r2SCAN+rVV10 predicts that AuAsTe4 [C2/m] has an electron occupation of the 5s subshell per tellurium atom of 1.9, a band center ε_5s − E$_{F}$ of occupied Te states of -11.56 eV, an electron occupation of the 5p subshell per tellurium atom of 4.1 and a band center ε_5p − E$_{F}$ of occupied Te states of -3.39 eV. r²SCAN predicts that K$_{2}$SbF$_{5}$ (potassium pentafluoroantimonate(III)) [Cmcm] has a calculated electronic band gap of 5.29 eV.